DFT results

| Crystal | Space group | Case | Functional | Remark | Result |
|---|---|---|---|---|---|
| SrCaRuO4 | I4mm | - | r2SCAN meta-GGA | - | ρλ figure of merit along the worst transport axis 293 ×10⁻¹⁶ Ω m²; spin polarization of the current -100 % |
| amorphous Si2N2O | - | Zr on Si's site, mean over sites | HSE06 hybrid DFT | this method missed its lab check in oxides; a learned potential made the glass; often inside a band | Et − EV, vertical transition 0 → -1 4.87 eV; energy separation from the vertical 0 → -1 level up to the conduction band edge -0.17 eV |